First-principles data

According to PBEsol+D3, Ga$_{4}$PAs$_{3}$ in Pm, no. 6 has a unit cell volume (8 atoms) of 176.7 Å³.

According to PET-OMat-S (machine-learned potential), Pd$_{4}$ZnGaP in P4/mmm, no. 123 has a unit cell volume (Z = 1) of 105.8 Å³.